Calculated properties

formula	space group	theory	result
C<sub>16</sub>H<sub>26</sub>NiO<sub>2</sub>S<sub>4</sub>	P-1	r²SCAN+rVV10	volume 9.5 Å³/atom
BaAg2Ga5	Immm	r2SCAN	electrons per atom (filled shells, Ga 4p) 2.2; band centre from the Fermi level (filled shells, Ga 4p) -3.32 eV
CoRh<sub>2</sub>Pd<sub>2</sub>	I4/mmm	r2SCAN	density 11.41 g/cm³; mean distance to the nearest neighbour 2.625 Å; lattice constant a 2.713 Å; lattice constant c 18.89 Å; mean distance from the Rh site to its 12 nearest neighbours 2.682 Å
Fe<sub>2</sub>Ni<sub>7</sub>	P-31m	r2SCAN	width of hyperbolic range 0.00 eV; mean interband ε2 from 800 to 2500 nm 38
TaV<sub>4</sub>	I4/m	BEEF-vdW	density of states within about 0.4 eV of the Fermi level 1.628 states/eV per atom
RbKHfO3	C2/c	r2SCAN	energy above hull 7 meV/atom; cohesive energy 5.45 eV/atom; density 5.07 g/cm³; formation energy with spin-orbit coupling -2.702 eV/atom
Co<sub>2</sub>Te<sub>3</sub>O<sub>8</sub>	C2/c	r²SCAN+U	rms displacement along one axis at 298 K (Co) 0.088 Å; rms displacement along one axis at 298 K (Te) 0.087 Å; rms displacement along one axis at 298 K (O) 0.104 Å
K<sub>2</sub>CuAuBr<sub>6</sub>	I4/mmm	r²SCAN with spin–orbit coupling	r2SCAN gap with the coupling 0.23 eV
Na<sub>2</sub>PbUS<sub>4</sub>	P2/m	r2SCAN	hole mass (along b) 0.91 m_e
TiPtGa	P6<sub>3</sub>/mmc	r2SCAN	rms displacement along one axis at 298 K (Ti) 0.080 Å; rms displacement along one axis at 298 K (Pt) 0.076 Å; rms displacement along one axis at 298 K (Ga) 0.083 Å
Mg<sub>3</sub>Fe<sub>2</sub>O<sub>5</sub>	P-1	r²SCAN with spin–orbit coupling	magnetic anisotropy constant 0.20 MJ/m³; magnetic anisotropy energy 0.061 meV per magnetic atom
SrNb<sub>3</sub>S<sub>6</sub>	P6<sub>3</sub>/mcm	r2SCAN	permittivity at 633 nm (ε1) 13; permittivity at 633 nm (ε2) 2.5